First-principles data

With r²SCAN, from the elastic constants, we obtain for CuNbO3 (space group P-1) a polycrystalline longitudinal sound velocity of 4.77 km s⁻¹, a polycrystalline shear wave velocity vs of 2.27 km s⁻¹ and a Debye temperature θD calculated from elastic constants of 287 K.